DFT results

When MgTe (F-43m) is calculated with r2SCAN and r2SCAN+rVV10, the maximum Pockels coefficient r_max is 1.50 pm/V, the largest product of the cubed refractive index and the Pockels coefficient is 16.6 pm/V, the max. EO figure of merit n³r/εr (εr parallel to the field) is 2.31 pm/V and the refractive index is 2.227.